Calculated properties

crystal	symmetry	method	result
MgCd3S4 (magnesium cadmium sulfide)	P-43m	r²SCAN+D3(BJ)-ATM	unit cell volume (8 atoms) 195.0 Å³
Hf2Ti2NbC2N3	Imm2	SevenNet-0 (machine-learned potential)	unit cell volume 220.8 Å³; number of atoms in the cell 20
KYbBr3 (potassium ytterbium bromide)	Pm-3m	r²SCAN	unit cell volume (Z = 1) 175.2 Å³; volume per atom 35.04 Å³
InGaS2 (indium gallium sulfide)	C2/m	BEEF-vdW	unit cell volume (16 atoms) 421.4 Å³